DFT results

r²SCAN run on Ta3N2 (Cm) finished: magnetic moment = 0.00 μB per formula unit
r²SCAN run on SnGeTe2 (P2/m) finished: magnetic moment = 0.00 μB per formula unit
r²SCAN run on In2NbO5 (Pnma) (remark: the magnetic order is undecided) finished: magnetic moment = 0.60 μB per formula unit
TM run on Co4Ni (I4/m) finished: magnetic moment = 7.45 μB per formula unit
r2SCAN+U run on Ag2Ni2(TeO3)3 (R3) finished: magnetic moment = 0.00 μB per formula unit
r²SCAN run on V2RuB2 (P4/mbm) (remark: the magnetic order is undecided) finished: magnetic moment = 0.70 μB per formula unit
r²SCAN run on Mg2Mn3AlSe8 (R-3m) (remark: another spin order may be lower) finished: magnetic moment = 12.00 μB per formula unit
GGA-PBEsol run on LiNiSb (R-3m) finished: magnetic moment = 0.00 μB per formula unit
r²SCAN run on AgFeF5 (C2/c) finished: magnetic moment = 0.00 μB per formula unit
GAM run on FePd5Cu6 (Immm) finished: magnetic moment = 3.91 μB per formula unit
GGA-PBEsol run on Fe2Pd5Pt (I4/mmm) (remark: another spin order may be lower) finished: magnetic moment = 8.61 μB per formula unit
r²SCAN run on BaCaPb2Sn2 (P-3m1) finished: magnetic moment = 0.00 μB per formula unit
r²SCAN run on Mg3Ni2O6 (C2/m) finished: magnetic moment = 0.00 μB per formula unit
r2SCAN+U run on AgMnIO6 (P312) finished: magnetic moment = 3.00 μB per formula unit
r²SCAN run on Na2Mn2TiSe6 (C2/m) finished: magnetic moment = 0.00 μB per formula unit
r²SCAN run on CaMnSe2 (P-4m2) finished: magnetic moment = 0.00 μB per formula unit